Calculated properties

1. Cs₂As₄O₇ [Imm2, orthorhombic]: r2SCAN+rVV10 magnetic moment 0.00 μB/formula unit
2. Co3Cu5 [P4/mmm]: GGA-PBEsol (remark: the magnetic order is undecided) magnetic moment 4.77 μB/formula unit
3. Tl2NiPtO6 [C2/m]: r2SCAN+U magnetic moment 0.00 μB/formula unit
4. AlGd₃O [P-4m2, tetragonal]: HSE magnetic moment 0.00 μB/formula unit
5. Ni₂ZnO₄ [I4₁/a, tetragonal]: r²SCAN magnetic moment 2.00 μB/formula unit
6. Ni₄CdSrO₈ [Imm2, orthorhombic]: r²SCAN magnetic moment 0.00 μB/formula unit
7. nickel trifluoride (NiF₃) [Fd-3m, cubic]: r²SCAN magnetic moment 1.0 μB/formula unit
8. Ga₃Y₃Si [Imm2, orthorhombic]: r²SCAN (remark: the magnetic order is undecided) magnetic moment 0.69 μB/formula unit
9. Ti₄Li₃O₈ [Cm, monoclinic]: r²SCAN (remark: the magnetic order is undecided) magnetic moment 0.32 μB/formula unit
10. Cr₂Pb₃O₇ [Cmc2₁, orthorhombic]: r²SCAN magnetic moment 0.00 μB/formula unit
11. TiTl₃Cl₆ [P2₁/c, monoclinic]: r2SCAN+U+rVV10 magnetic moment 1.0 μB/formula unit
12. BiPdRb [P2₁3, cubic]: r2SCAN+rVV10 magnetic moment 0.00 μB/formula unit
13. Ti4SnV2O15 [C2/c]: r2SCAN+U magnetic moment 0.00 μB/formula unit
14. SnFeNiMgSe₄ [Pmm2, orthorhombic]: r2SCAN+rVV10 (remark: the magnetic order is undecided) magnetic moment 0.3 μB/formula unit
15. K2MnS2 [Ibam]: r²SCAN magnetic moment 0.00 μB/formula unit
16. NaCl-type gallium nitride: DFT-LDA magnetic moment 0.00 μB/formula unit
17. ZnCuS₂O₈ [C2/m, monoclinic]: GGA-PBEsol (remark: other calculations of this phase find no net moment) magnetic moment 1.00 μB/formula unit
18. Pd₂La₂S₅ [I4/m, tetragonal]: r2SCAN+rVV10 magnetic moment 0.00 μB/formula unit
19. Y2B2O [R-3m]: r²SCAN magnetic moment 0.00 μB/formula unit
20. InNi₅Sr [R-3m, rhombohedral]: r²SCAN magnetic moment 0.00 μB/formula unit
21. Ta3Te2 [I4/mmm]: r2SCAN+rVV10 magnetic moment 0.00 μB/formula unit
22. SrUTaO6 [P-31c]: r2SCAN+U magnetic moment 1.00 μB/formula unit
23. manganese(II) sulfide (MnS) [Fm-3m, cubic]: GGA-PBE (remark: other calculations of this phase find no net moment) magnetic moment 4.71 μB/formula unit
24. Re₂TaB₆ [Cmcm, orthorhombic]: GGA-PBE magnetic moment 0.00 μB/formula unit
25. Ti3C2O2 [R-3m]: r2SCAN+rVV10 magnetic moment 0.00 μB/formula unit
26. B2 AlIr [Pm-3m, cubic]: r²SCAN magnetic moment 0.00 μB/formula unit
27. TcSc₂O₅ [C2/m, monoclinic]: r²SCAN magnetic moment 3.00 μB/formula unit
28. FeNbAs [P-62m, hexagonal]: PBEsol+SOC (remark: not the ground state) magnetic moment 0.50 μB/formula unit
29. Na2CdNiF6 [P21/c]: r2SCAN+U magnetic moment 0.00 μB/formula unit
30. Ga3AlP4 [Pmn21]: HSEsol magnetic moment 0.00 μB/formula unit
31. Cu₅NiRh₄ [P3m1, trigonal]: r²SCAN (remark: another spin order may be lower) magnetic moment 1.46 μB/formula unit
32. RbCeZnTe3 [Cmcm]: r2SCAN+rVV10 magnetic moment 0.00 μB/formula unit